r2SCAN+rVV10 run on Co1 Cs1 S3 Tm1 (Cmcm, #63), 300 K finished: cubic forces at classical thermal displacements percent of harmonic = 20, four phonon percent of heat carrying phonons scattering = 13, tunnelling percent of conductivity = 3
r2SCAN+rVV10 run on Cu4HfTe4 (I-42m), at 600 K finished: lattice thermal conductivity (a) = 1.8 W/(m K), lattice thermal conductivity (b) = 1.8 W/(m K), lattice thermal conductivity (c) = 1.5 W/(m K)
EAM (force field) run on Cu3 Pd2 (I4/mmm, #139) (remark: doubtful: it relaxed to a cell whose proportions differ from the given one's by over 8%) finished: lowest optical phonon at the zone centre (negative if imaginary) = 108.9 cm⁻¹
r2SCAN+rVV10 run on Ge1 S36 Sc5 Ta18 (P312, #149) finished: volume = 18.7 Å³ per atom
DFT-PBEsol run on Au4 La1 Pd2 (I4/mmm, #139), constrained to the SrPd2Au4 lattice finished: resistivity from phonons at 300 K (in the basal plane) = 10.38 μΩ cm, resistivity from phonons at 300 K (along c) = 27.23 μΩ cm, electron-phonon coupling constant λ = 0.217, electrons' mean free path at 300 K = 13.40 nm
DFT-HSE06 run on Sb4O6I (C2/m) finished: computed band gap with spin-orbit coupling = 0.00 eV
DFT-HSE06 run on SbSe2 (C2/m), I on Se's site, site 4i at 0.35 0 0.4 (remark: further charges may be stable) finished: transition level above valence band (+1/-1) = 1.13 eV, transition level below conduction band (+1/-1) = 0.08 eV
r2SCAN+rVV10 run on hexagonal Ru(0001)/cubic K2Se(111) (remark: this method failed a lab check: work of separation) finished: work of separation = 0.76 J/m²
PET-OMAD-S (machine-learned potential) run on As2 Sc3 Se1 (Immm, #71) (remark: without LO-TO splitting) finished: highest zone-center phonon = 261 cm⁻¹
HSE12s run on Cr2AlC (chromium aluminum carbide) (R-3m, #166), (11-20) surface plane, d_slab = 7.0 Å (remark: doubtful: it includes the strain energy of another functional's geometry) finished: surface energy = 1.40 J/m²
DFT-r2SCAN run on Au3 Ba3 Zn2 (Cmcm, #63) finished: mean Bader basin volume (Ba) = 29.4 Å³, mean Bader basin volume (Au) = 34.8 Å³, mean Bader basin volume (Zn) = 22.0 Å³
DFT-r2SCAN run on Mn1 O4 Sn1 Zn1 (P4122, #91) finished: formation energy = -1.81 eV per atom
DFT-r2SCAN run on Hf1 O8 Ti3 (P-1, #2) (remark: without LO-TO splitting) finished: highest zone-center phonon = 816 cm⁻¹
DFT-r2SCAN run on Cu3 Ni1 Si2 Sr2 (P3m1, #156) finished: permittivity at 633 nm (ε1) = -3.8, permittivity at 633 nm (ε2) = 9.4
r2SCAN+U run on K3 Np2 O7 (P-1, #2) finished: mean Bader charge (K) = 0.86 e, mean Bader charge (Np) = 2.75 e, mean Bader charge (O) = -1.15 e
DFT-HSE06 run on Ba3 Hf1 Ir2 O9 (P63/mmc, #194) finished: computed least direct gap = 1.44 eV, computed band gap with spin-orbit coupling = 1.21 eV, computed least direct gap with spin-orbit coupling = 1.53 eV